Computed values

YCo₅ (0001)/cubic GeTe (111) interface
functional: r2SCAN+rVV10
shortest distance across: 2.42 Å
interface dipole: 0.171 eV

TaCrO₅ (space group Pnma, no. 62)
functional: r2SCAN+U
states at Fermi level with spin-orbit coupling: 0.16 per eV per atom

RuTiSb (space group Pnma, no. 62)
functional: DFT-r2SCAN
absorption of a small sphere in water (400 to 700 nm): 11 μm²/μm³
absorption of a small sphere in water (700 to 1350 nm): 3.7 μm²/μm³

InHgTlCl₄ (space group C2/m, no. 12)
functional: r2SCAN+rVV10
mean Bader basin volume (Tl): 31.6 Å³
mean Bader basin volume (Hg): 41.2 Å³
mean Bader basin volume (In): 17.5 Å³
mean Bader basin volume (Cl): 34.8 Å³